Nb2MnCoSi2 [P-62m, No. 189] | DFT (r2SCAN) | conventional cell volume 251.6 Å³ | number of formula units Z 3 | volume per atom 13.98 Å³
MgHfIr2 [Fm-3m, No. 225] | DFT-PBEsol | volume of the conventional unit cell 252.6 Å³ | number of formula units Z 4 | volume per atom 15.79 Å³
Li2IrPt [Pmm2, No. 25] | r2SCAN+rVV10 | volume of the unit cell (Z = 1) 53.00 Å³ | volume per atom 13.25 Å³
NaGdCuI5 [C2, No. 5] | DFT (r2SCAN) | unit cell volume 1203 Å³ | number of atoms in the cell 32 | volume per atom 37.58 Å³
TiSnO4 [Cmmm, No. 65] | SevenNet-0 (machine-learned potential) | unit-cell volume 139.9 Å³ | number of formula units Z 2
MoTaSnSe6 [P3m1, No. 156] | optB88-vdW | unit-cell volume (9 atoms) 215.3 Å³ | volume per atom 23.92 Å³
Ba2HfZrO6 [Fm-3m, No. 225] | PET-OMat-S (machine-learned potential) | unit-cell volume 600.3 Å³ | number of formula units Z 4
Th4N2Bi2SO [C222, No. 21] | hybrid DFT (HSE06) | cell volume V (20 atoms) 465.1 Å³
Cu2HPS4 [P1, No. 1] | DFT (r2SCAN) | unit cell volume 135.4 Å³ | number of formula units Z 1 | volume per atom 16.92 Å³
Mg2In2Se5 [R3m, No. 160] | r2SCAN+rVV10 | unit cell volume (hexagonal axes, Z = 3) 688.8 Å³
bridgmanite (MgSiO3) [Pnma] | DFT (r2SCAN) | unit cell volume 162.4 Å³ | number of atoms in the cell 20
MnIrCoSn [F-43m, No. 216] | TPSS | unit-cell volume (16 atoms) 231.7 Å³
CaCuBi [F-43m, No. 216] | r2SCAN+D4 | unit-cell volume (Z = 4) 290.4 Å³ | volume per atom 24.20 Å³
AsSBr [P-1] | DFT (LDA) | unit cell volume (Z = 2) 138.2 Å³
Er3NiCu2Al3 [P-62m, No. 189] | DFT (r2SCAN) | volume of the unit cell (Z = 1) 163.3 Å³
zinc-blende CdO | r2SCAN+D4 | cell volume 131.1 Å³ | number of atoms in the cell 8 | volume per atom 16.38 Å³